Cd2Sb2O7 [Imma] by r²SCAN → conventional cell volume (Z = 4) 547.4 Å³, volume per atom 12.44 Å³
GaS [P63/mmc] by PBEsol+D3(BJ) → volume of the conventional unit cell (4 atoms) 67.95 Å³, volume per atom 16.99 Å³